{"compound": "C6H15N3O7", "space_group": "P21, monoclinic", "method": "r2SCAN+rVV10", "ΔE_hull [meV/atom]": 240, "atomisation energy per atom [eV per atom]": 4.27, "density ρ [g/cm³]": 1.56}
{"compound": "C14H10N4S2", "space_group": "P21/c, monoclinic", "method": "r2SCAN+rVV10", "ΔE_hull [meV/atom]": 264, "atomisation energy per atom [eV per atom]": 5.14, "density ρ [g/cm³]": 1.60}
{"compound": "Ca2Fe2O5", "space_group": "Pbam, orthorhombic", "method": "r2SCAN+U", "ΔE_hull [meV/atom]": 40, "density ρ [g/cm³]": 4.21, "observed": "Ca2Fe2O5 (srebrodolskite, Pnma): density = 4.03 g/cm³ (calculated from X-ray cell)"}
{"compound": "Ni3O4", "space_group": "Cmmm, orthorhombic", "method": "r2SCAN+U", "ΔE_hull [meV/atom]": 10, "density ρ [g/cm³]": 5.75}
{"compound": "Tl2RaBr8", "space_group": "C2/m, monoclinic", "method": "r2SCAN+rVV10", "ΔE_hull [meV/atom]": 57, "atomisation energy per atom [eV per atom]": 2.70, "density ρ [g/cm³]": 5.14, "E_form (SOC) [eV per atom]": -1.038}
{"compound": "BaCdS2", "space_group": "Pnma", "method": "r2SCAN+rVV10", "ΔE_hull [meV/atom]": 12, "atomisation energy per atom [eV per atom]": 4.06, "density ρ [g/cm³]": 4.95}
{"compound": "C13H20BrNO2", "space_group": "P-1, triclinic", "method": "r2SCAN+rVV10", "ΔE_hull [meV/atom]": 165, "atomisation energy per atom [eV per atom]": 4.50, "density ρ [g/cm³]": 1.50}
{"compound": "ZnTiSn(PO4)3", "space_group": "R3c, rhombohedral", "method": "r2SCAN+U", "ΔE_hull [meV/atom]": 47, "density ρ [g/cm³]": 3.80, "E_form (SOC) [eV per atom]": -2.443}
{"compound": "Ba2MnTiS6", "space_group": "R-3m, rhombohedral", "method": "r2SCAN", "ΔE_hull [meV/atom]": 55, "atomisation energy per atom [eV per atom]": 4.64, "density ρ [g/cm³]": 4.22}
{"compound": "BiMgO2F", "space_group": "P21/m", "method": "r2SCAN", "ΔE_hull [meV/atom]": 37, "atomisation energy per atom [eV per atom]": 4.46, "density ρ [g/cm³]": 6.42, "E_form (SOC) [eV per atom]": -2.265}
{"compound": "Tl2CaCeS4", "space_group": "P2/m, monoclinic", "method": "r2SCAN+rVV10", "ΔE_hull [meV/atom]": 30, "atomisation energy per atom [eV per atom]": 4.50, "density ρ [g/cm³]": 5.63, "E_form (SOC) [eV per atom]": -1.513}
{"compound": "CuGaCrO4", "space_group": "P4122, tetragonal", "method": "r2SCAN+U", "ΔE_hull [meV/atom]": 30, "density ρ [g/cm³]": 5.79}
{"compound": "BaAg2HfF8", "space_group": "P2/m, monoclinic", "method": "r2SCAN", "ΔE_hull [meV/atom]": 97, "atomisation energy per atom [eV per atom]": 4.85, "density ρ [g/cm³]": 5.84, "E_form (SOC) [eV per atom]": -3.087}
{"compound": "RbLiFeBr4", "space_group": "I-4", "method": "r2SCAN+U+rVV10", "ΔE_hull [meV/atom]": 96, "density ρ [g/cm³]": 3.25}
{"compound": "PbIn2F4", "space_group": "I4/mmm", "method": "r2SCAN+rVV10", "ΔE_hull [meV/atom]": 60, "atomisation energy per atom [eV per atom]": 3.87, "density ρ [g/cm³]": 6.61, "E_form (SOC) [eV per atom]": -2.103}
{"compound": "LaCeOs2As2O2", "space_group": "P4mm, tetragonal", "method": "r2SCAN", "ΔE_hull [meV/atom]": 57, "atomisation energy per atom [eV per atom]": 6.32, "density ρ [g/cm³]": 9.85, "E_form (SOC) [eV per atom]": -1.861}
{"compound": "TlGdS2", "space_group": "P63/mmc, hexagonal", "method": "r2SCAN+rVV10", "ΔE_hull [meV/atom]": 0.0, "atomisation energy per atom [eV per atom]": 4.89, "density ρ [g/cm³]": 6.73, "E_form (SOC) [eV per atom]": -1.653}
{"compound": "KTlGe2Cl6", "space_group": "C2/c, monoclinic", "method": "r2SCAN+rVV10", "ΔE_hull [meV/atom]": 34, "atomisation energy per atom [eV per atom]": 3.22, "density ρ [g/cm³]": 3.46, "E_form (SOC) [eV per atom]": -1.269}
{"compound": "Ba2GeSb4S10", "space_group": "P42/mbc", "method": "r2SCAN+rVV10", "ΔE_hull [meV/atom]": 0.0, "atomisation energy per atom [eV per atom]": 3.88, "density ρ [g/cm³]": 4.36, "E_form (SOC) [eV per atom]": -0.910, "observed": "Ba2GeSb4S10 (tetragonal): density = 4.395 g/cm³ (calculated from X-ray cell)"}
{"compound": "Mg3In2F8", "space_group": "C2/m, monoclinic", "method": "r2SCAN+rVV10", "ΔE_hull [meV/atom]": 83, "atomisation energy per atom [eV per atom]": 4.55, "density ρ [g/cm³]": 3.59}
{"compound": "LiNbIrAl", "space_group": "F-43m, cubic", "method": "r2SCAN", "ΔE_hull [meV/atom]": 0.0, "atomisation energy per atom [eV per atom]": 5.43, "density ρ [g/cm³]": 9.16, "E_form (SOC) [eV per atom]": -0.748}
{"compound": "BiMg2MnO6", "space_group": "R3, rhombohedral", "method": "r2SCAN+U", "ΔE_hull [meV/atom]": 110, "density ρ [g/cm³]": 6.14, "E_form (SOC) [eV per atom]": -2.021}
{"compound": "Cs2Zr(AsO4)2", "space_group": "P-3", "method": "r2SCAN", "ΔE_hull [meV/atom]": 0.0, "atomisation energy per atom [eV per atom]": 4.92, "density ρ [g/cm³]": 4.07}
{"compound": "ZrSi2O6", "space_group": "C2/c, monoclinic", "method": "r2SCAN", "ΔE_hull [meV/atom]": 58, "atomisation energy per atom [eV per atom]": 6.79, "density ρ [g/cm³]": 3.50}
{"compound": "CsHfS3", "space_group": "C2/c, monoclinic", "method": "r2SCAN+rVV10", "ΔE_hull [meV/atom]": 19, "atomisation energy per atom [eV per atom]": 4.95, "density ρ [g/cm³]": 4.61, "E_form (SOC) [eV per atom]": -1.610}
{"compound": "SrAl2Sb2O7", "space_group": "R32, rhombohedral", "method": "r2SCAN", "ΔE_hull [meV/atom]": 25, "atomisation energy per atom [eV per atom]": 5.36, "density ρ [g/cm³]": 4.26, "E_form (SOC) [eV per atom]": -2.526}
{"compound": "ZnPtPuO6", "space_group": "P-31c, trigonal", "method": "r2SCAN", "ΔE_hull [meV/atom]": 117, "atomisation energy per atom [eV per atom]": 4.71, "density ρ [g/cm³]": 9.34, "E_form (SOC) [eV per atom]": -1.707}
{"compound": "Cs4H2IBr", "space_group": "P2/m, monoclinic", "method": "r2SCAN+rVV10", "ΔE_hull [meV/atom]": 53, "atomisation energy per atom [eV per atom]": 2.40, "density ρ [g/cm³]": 3.75, "E_form (SOC) [eV per atom]": -1.060}
{"compound": "EuYAl6(BO3)8", "space_group": "C2, monoclinic", "method": "r2SCAN", "ΔE_hull [meV/atom]": 0.0, "atomisation energy per atom [eV per atom]": 6.67, "density ρ [g/cm³]": 4.01}
{"compound": "MgCoCr4O8", "space_group": "I-4m2", "method": "r2SCAN+U", "ΔE_hull [meV/atom]": 1, "density ρ [g/cm³]": 4.79}
{"compound": "LiBa3NbO6", "space_group": "R-3c, rhombohedral", "method": "r2SCAN", "ΔE_hull [meV/atom]": 0.0, "atomisation energy per atom [eV per atom]": 5.77, "density ρ [g/cm³]": 5.70}
{"compound": "RhF3", "space_group": "Cmc21", "method": "r2SCAN", "ΔE_hull [meV/atom]": 91, "atomisation energy per atom [eV per atom]": 3.74, "density ρ [g/cm³]": 5.01}